First-principles data

Compound, Symmetry, Theory, Result
CSe2V2, P-3m1, r2SCAN+rVV10, energy above the ground-state hull 104 meV per atom; E_coh per atom 5.36 eV/atom; DOS at the Fermi level 0.21 per eV per atom; unrenormalised electronic heat capacity coefficient 2.50 mJ/(mol K²); density 6.06 g/cm³
PdPt2W, P4/mmm, r²SCAN, energy above the ground-state hull 24 meV per atom; E_coh per atom 6.11 eV/atom; DOS at the Fermi level 0.79 per eV per atom; unrenormalised electronic heat capacity coefficient 7.44 mJ/(mol K²); density 18.56 g/cm³; spin-orbit-corrected formation energy per atom -0.236 eV/atom
CuIn3Sr2, Fmmm, r²SCAN, energy above the ground-state hull 78 meV per atom; E_coh per atom 2.87 eV/atom; DOS at the Fermi level 0.51 per eV per atom; unrenormalised electronic heat capacity coefficient 7.20 mJ/(mol K²); density 5.69 g/cm³
AgAu5Si, P4/mmm, r²SCAN, energy above the ground-state hull 6 meV per atom; E_coh per atom 3.56 eV/atom; DOS at the Fermi level 0.29 per eV per atom; unrenormalised electronic heat capacity coefficient 4.76 mJ/(mol K²); density 15.14 g/cm³; spin-orbit-corrected formation energy per atom -0.041 eV/atom
CoLaSc2, P4/mmm, r²SCAN, energy above the ground-state hull 29 meV per atom; E_coh per atom 4.30 eV/atom; DOS at the Fermi level 0.86 per eV per atom; unrenormalised electronic heat capacity coefficient 8.16 mJ/(mol K²); density 5.18 g/cm³
V2Ru5Ir, Cm, r²SCAN, energy above the ground-state hull 17 meV per atom; E_coh per atom 6.23 eV/atom; DOS at the Fermi level 0.83 per eV per atom; unrenormalised electronic heat capacity coefficient 15.60 mJ/(mol K²); density 12.3 g/cm³; spin-orbit-corrected formation energy per atom -0.239 eV/atom
AgGaIn4, I4/mcm, r²SCAN, energy above the ground-state hull 59 meV per atom; E_coh per atom 2.52 eV/atom; DOS at the Fermi level 0.37 per eV per atom; unrenormalised electronic heat capacity coefficient 5.28 mJ/(mol K²); density 7.50 g/cm³
Au5Mn2Pd5, C2/m, r²SCAN, energy above the ground-state hull 10 meV per atom; E_coh per atom 3.97 eV/atom; DOS at the Fermi level 0.29 per eV per atom; unrenormalised electronic heat capacity coefficient 8.2 mJ/(mol K²); density 14.12 g/cm³; spin-orbit-corrected formation energy per atom -0.305 eV/atom
Ag5BiSc6, Immm, r²SCAN, energy above the ground-state hull 49 meV per atom; E_coh per atom 3.72 eV/atom; DOS at the Fermi level 0.77 per eV per atom; unrenormalised electronic heat capacity coefficient 21.8 mJ/(mol K²); density 6.78 g/cm³; spin-orbit-corrected formation energy per atom -0.317 eV/atom
RhSbTe4, P2/m, r2SCAN+rVV10, energy above the ground-state hull 48 meV per atom; E_coh per atom 3.36 eV/atom; DOS at the Fermi level 0.42 per eV per atom; unrenormalised electronic heat capacity coefficient 5.94 mJ/(mol K²); density 7.46 g/cm³; spin-orbit-corrected formation energy per atom -0.252 eV/atom
Ca8N, Fm-3m, r²SCAN, energy above the ground-state hull 51 meV per atom; E_coh per atom 2.63 eV/atom; DOS at the Fermi level 0.73 per eV per atom; unrenormalised electronic heat capacity coefficient 15.39 mJ/(mol K²); density 1.73 g/cm³
Mo3NPt, Pm-3m, r²SCAN, energy above the ground-state hull 65 meV per atom; E_coh per atom 5.76 eV/atom; DOS at the Fermi level 0.73 per eV per atom; unrenormalised electronic heat capacity coefficient 8.55 mJ/(mol K²); density 12.16 g/cm³; spin-orbit-corrected formation energy per atom -0.290 eV/atom
AsIrZr, Imm2, r²SCAN, energy above the ground-state hull 68 meV per atom; E_coh per atom 6.22 eV/atom; DOS at the Fermi level 0.33 per eV per atom; unrenormalised electronic heat capacity coefficient 2.34 mJ/(mol K²); density 11.42 g/cm³; spin-orbit-corrected formation energy per atom -0.989 eV/atom
Fe5Si, P-3m1, r²SCAN, energy above the ground-state hull 1 meV per atom; E_coh per atom 4.82 eV/atom; DOS at the Fermi level 0.64 per eV per atom; unrenormalised electronic heat capacity coefficient 9.06 mJ/(mol K²); density 7.42 g/cm³
Ag7F5Se, Cmcm, r²SCAN, energy above the ground-state hull 23 meV per atom; E_coh per atom 3.01 eV/atom; DOS at the Fermi level 0.015 per eV per atom; unrenormalised electronic heat capacity coefficient 0.5 mJ/(mol K²); density 7.78 g/cm³
Y5Mo2C7, Cmmm, r²SCAN, energy above the ground-state hull 0.0 meV per atom; E_coh per atom 6.55 eV/atom; DOS at the Fermi level 0.24 per eV per atom; unrenormalised electronic heat capacity coefficient 8.0 mJ/(mol K²); density 5.85 g/cm³